compound  space group  functional  result
Sr2AuGe3  Fmmm  r2SCAN  volume of the conventional unit cell 1202 Å³; number of formula units Z 8
La₄InSnGe₄  P4/m, #83  optPBE-vdW  volume of the conventional unit cell 270.1 Å³; number of atoms in the cell 10